DFT results

Task: estimate the r²SCAN result for CsCl-type ScCu.
Answer: superconducting gap parameter Δ 0.10 meV, London penetration length 43 nm, ξ 780 nm, electronic heat capacity coefficient renormalised by electron-phonon coupling 4.3 mJ/(K² mol of formula units), N(EF) for both spins 0.62 per eV per atom and free-carrier plasma frequency 5.5 eV

Q: What does HSE06+D3 give for a sheet of Hf₃Zr₂S₈Te₂ (Cm) (2-layer)?
A: The cleavage energy is 0.24 J/m^2.

Q: What does r²SCAN give for LaRhSn2 (Cmcm)?
A: The stiffness coefficient c11 is 143 GPa, the stiffness coefficient c12 is 63.2 GPa, the stiffness coefficient c13 is 50.9 GPa, the stiffness coefficient c22 is 150 GPa, the stiffness coefficient c23 is 56.5 GPa and the stiffness coefficient c33 is 189 GPa.

Task: estimate the r²SCAN result for NbPd₅Cu₂ (I4/mmm).
Answer: dip position in the reflection spectrum 600 nm and R_min at the reflectivity dip 60 %

Q: What does r²SCAN+U give for Ba2V(BO3)2 (C2/m) (at 300 K)?
A: The ω at 50% κph accumulation (100 nm grains) is 75 cm⁻¹ and the ω at 90% κph accumulation (100 nm grains) is 238 cm⁻¹.

Task: estimate the HSE result for Zn₃HgSSeTe₂ (Cm).
Answer: cell volume per atom 26.6 Å³/atom

Task: estimate the r²SCAN+rVV10 result for ScAlCO (P3m1).
Answer: net magnetic moment μ 0.00 Bohr magnetons per atom

Q: What does PET-OMAD-S (machine-learned potential) give for Ti₂MoAl (Fm3̄m)?
A: The bulk elastic modulus is 149 GPa.

Q: What does r²SCAN give for Ti8PtAg3 (P4/mmm)?
A: The dip position in the reflection spectrum is 580 nm and the R_min at the reflectivity dip is 58 %.

Q: What does HSE give for a sulfur-for-nitrogen substitution (SN) (site 2 of 2) in Nb₄Cr₄CN₃ (Amm2) (sublattice concentration 1/6)?
A: The density of states within about 0.4 eV of the Fermi energy is 0.261 states/eV per atom.

Task: estimate the r²SCAN result for LaMnC (P1̄).
Answer: D_calc 6.31 g cm⁻³

Task: estimate the r²SCAN result for the 193Ir Mössbauer spectrum of Ti₂FeIr₂AuAl₂ (P4̄m2).
Answer: site-averaged isomer shift δIS (rel. to Ir metal) 0.98 mm/s